formula; space group; theory; remark; result
ScZrSb2; P4/mmm; r²SCAN+rVV10; -; cell volume (Z = 1) 99.32 Å³
Ru2PtNiAl4; P4mm; DFT-r2SCAN; -; cell volume (8 atoms) 105.4 Å³
VO2F·H2O; P1; r²SCAN+rVV10; -; cell volume (Z = 2) 129.2 Å³
SrMnF6; Fm-3m; r²SCAN+U; -; "cell volume 597.8 Å³; number of atoms in the cell 32"
Nb6Mo5W; Imm2; DFT-HSE06; -; "cell volume 394.1 Å³; number of formula units Z 2"
Na3Ag3Sb2; R-3m; MACE-MPA-0 (machine-learned potential); -; "cell volume (hexagonal axes, 24 atoms) 642.6 Å³; volume per atom 26.78 Å³"
K3LiF4; Pm-3m; DFT-r2SCAN; -; "cell volume 136.9 Å³; number of formula units Z 1"
K6AsBi; P-6m2; DFT-PBEsol; -; "cell volume (8 atoms) 322.8 Å³; volume per atom 40.35 Å³"
HfN2; Pa-3; DFT-r2SCAN; -; "cell volume 133.7 Å³; number of atoms in the cell 12"
SrMgBi2; I4/mmm; r²SCAN+rVV10; -; "cell volume 504.5 Å³; number of formula units Z 4"
ScWTcRu; F-43m; DFT-r2SCAN; -; "cell volume 247.2 Å³; number of atoms in the cell 16; volume per atom 15.45 Å³"
GaAl3As4; P-3m1; PET-MAD-S 1.6 (machine-learned potential); -; "cell volume 148.1 Å³; number of formula units Z 1"
BaPb2SrO4; Cmmm; MACE-MPA-0 (machine-learned potential); -; "cell volume 303.3 Å³; number of formula units Z 2"
Ti4C3; I4/mmm; DFT-PBEsol; -; "cell volume 157.1 Å³; number of atoms in the cell 14"
LiNbO3-type LiTaO3; -; CHGNet 0.3.0 (machine-learned potential); -; "cell volume (hexagonal axes) 328.1 Å³; number of atoms in the cell 30"
CdSnHg2Se4; Pmn21; DFT-PBEsol; -; cell volume (Z = 2) 487.3 Å³
Hf7Nb2C8As2; P-3m1; r²SCAN+rVV10; -; "cell volume 252.7 Å³; number of formula units Z 1; volume per atom 13.30 Å³"
NbB; Fm-3m; DFT-HSE06; -; cell volume (8 atoms) 96.52 Å³
Cu3SiO4; I-42m; r²SCAN+U; -; "cell volume 177.1 Å³; number of atoms in the cell 16"
La12AuNb3O28; Pm; DFT-HSE06; -; "cell volume 659.6 Å³; number of formula units Z 1; volume per atom 14.99 Å³"
Ti3TaSi4; Pmmm; PET-OMAD-S (machine-learned potential); -; cell volume (8 atoms) 116.5 Å³
wurtzite HgTe; P63mc; PET-OMat-S+D3(BJ) (machine-learned potential); -; "cell volume (Z = 2) 140.7 Å³; volume per atom 35.18 Å³"
MnPt2; Immm; DFT-r2SCAN; not the ground state; "cell volume (Z = 2) 90.46 Å³; volume per atom 15.08 Å³"
C15 HfZn2; Fd-3m; DFT-PBE; -; cell volume (24 atoms) 396.4 Å³
LuInGa2O6; P-3m1; DFT-PBE; -; "cell volume 123.5 Å³; number of formula units Z 1"
EuBe2Ge2; I4/mmm; DFT-r2SCAN; -; "cell volume 163.5 Å³; number of formula units Z 2"
Zr5Mo; C2/m; MACE-MPA-0 (machine-learned potential); -; "cell volume 263.0 Å³; number of formula units Z 2"
NiSb2; Fm-3m; DFT-HSE06; -; "cell volume 254.7 Å³; number of formula units Z 4"
Hf3Nb2Se8Te2; P3m1; PBE+D3(BJ); -; "cell volume 352.2 Å³; number of atoms in the cell 15"
Al7P2As3Sb2; R3m; PET-OMat-S (machine-learned potential); -; cell volume (hexagonal axes, 42 atoms) 1029 Å³
CsLi2CeCl6; R-3; MACE-MPA-0 (machine-learned potential); -; cell volume (hexagonal axes, Z = 3) 1028 Å³
PbMg2SeTe2; Imm2; SevenNet-l3i5 (machine-learned potential); -; "cell volume (12 atoms) 438.2 Å³; volume per atom 36.52 Å³"